* Sc₅S₇ in C2/m, no. 12, wavelength: 633, thickness: 10: GGA-PBEsol ⟨σ_abs⟩/V over the 400–700 nm band for a small sphere in H₂O 4.5 μm² per μm³, ⟨σ_abs⟩/V over the 700–1350 nm band for a small sphere in H₂O 4.8 μm² per μm³, ⟨ε2^inter⟩ (λ = 800–2500 nm) 4.5